Calculated properties

CdCoPuO₆ (P3̄1c) | r²SCAN+U shifted to the HSE06 gap | theoretical E_onset − E_g: 0.13 eV | threshold energy for direct absorption of 10 per micrometer: 2.79 eV | direct contribution to the absorption coefficient at 589 nm: 0.00 per μm | ideal solar cell efficiency for a 0.5 μm thick absorber with direct absorption only: 11.4 %
MgCu2-type CaAl₂ | r²SCAN | Allen-Dynes logarithmic average frequency ω_ln calculated with the r2SCAN functional: 24.6 meV | r2SCAN product λ⟨ω²⟩ of EPC constant and mean square phonon frequency: 234 meV²
CdBi2O6 (P-31m) | PET-OMat-S (machine-learned potential) | VRH shear modulus G: 34.50 GPa | modulus of elasticity (Hill average): 91.66 GPa | elastic stiffness coefficient c11: 181.8 GPa | elastic stiffness coefficient c12: 101.7 GPa | elastic stiffness coefficient c13: 52.72 GPa | elastic stiffness coefficient c33: 94.84 GPa
ZrTi₄Co₅ (P4/mmm) | r²SCAN | EFG V_zz (Zr): -3.84 ×10²¹ V/m² | η of the EFG at Zr: 0.00 | Zr quadrupolar coupling constant C_Q (absolute value): 16.4 MHz | highest NQR transition frequency for Zr: 4.91 MHz
CdVO₃ (Pnma) | r²SCAN+U | electron density-of-states effective mass: 4.5 m0 | effective density of states in the conduction band at 300 K: 2.4e+20 per cm³ | energy separation to the next conduction band of the same spin: 0.00 eV | energy separation to the opposite-spin conduction band minimum: 0.53 eV | effective mass of holes: 2.6 m0 | density of states effective mass of holes: 1.8 m0
W₂Si₂O₇ (C2/m) | HSE06 | theoretical electronic band gap: 3.00 eV
CaLa₂Au₈ (C2/m) | r²SCAN (remark: metallic, and in good metals electrons carry most of the heat) | ratio of bulk modulus to shear modulus: 5.72 | longitudinal sound velocity: 2.90 km/s | sound velocity v_T (shear mode): 1.09 km/s | v_m: 1.24 km/s | θ_D: 130 K | minimum lattice thermal conductivity: 0.35 W m⁻¹ K⁻¹
BaSrRhAs (Amm2) | r²SCAN+rVV10 | Sr quadrupolar coupling constant C_Q (absolute value): 37.7 MHz | highest NQR transition frequency for Sr: 6.14 MHz | EFG V_zz (Rh): -20.0 ×10²¹ V/m² | η of the EFG at Rh: 0.08 | EFG V_zz (As): -6.07 ×10²¹ V/m² | η of the EFG at As: 0.22
Zr₂SnS₆ (P3̄m1) | r²SCAN+rVV10 | wavenumber of the lowest-lying optical phonon at the Brillouin zone centre (negative if imaginary): 23.68 cm⁻¹
fcc Pd(111) covered by monoclinic Ta₂O₅(100) | r²SCAN+rVV10 (remark: an idealized interface; this method failed its lab check) | reciprocal of the frozen-ion interface capacitance per unit area: -1.4 m²/F | interface contribution to EOT (frozen ions): -0.5 Å
Sc₂NiAs (Amm2), -3% biaxial strain in the (001) plane | PBEsol | near-Fermi-level density of states (DOS, window half-width ≈ 0.2 eV): 0.683 states/eV per atom | mean carrier speed at the Fermi energy: 2.637 10⁵ m/s | E_strained − E_unstrained: 22.37 meV atom⁻¹ | mean in-plane stress (negative in compression): -7.266 GPa
NaSr₃Cl₇ (Cmcm) | r²SCAN+rVV10 | theoretical electronic band gap: 5.21 eV
BaSrO₂ (P4/mmm) | HSE06 | theoretical electronic band gap: 3.60 eV
Pr₇Ni₃ (P6₃mc) | r²SCAN | Re ε_r at 633 nm wavelength: -4.6 | imaginary part of the dielectric function at 633 nm: 23
LiYbAlCl₆ (P3̄1c) | r²SCAN | mean Bader atomic volume of lithium: 3.5 Å3 | mean Bader atomic volume of ytterbium: 16.8 Å3 | mean Bader atomic volume of aluminum: 4.3 Å3 | mean Bader atomic volume of chlorine: 29.4 Å3
zinc blende SiGe, complex of Sb substituting for Si and a vacancy on the Ge sublattice, an ordered alloy | HSE06 (remark: Sb_Si–v_Ge(-2) can rearrange into a lower defect; Sb_Si–v_Ge can rearrange into a lower defect; v_Ge(-3) can rearrange into a lower defect) | binding energy for (Sb(Si)-V(Ge)) (q = -2) formed from Sb(Si) (q = +1) + V(Ge) (q = -3) (energy released on pairing): 1.92 eV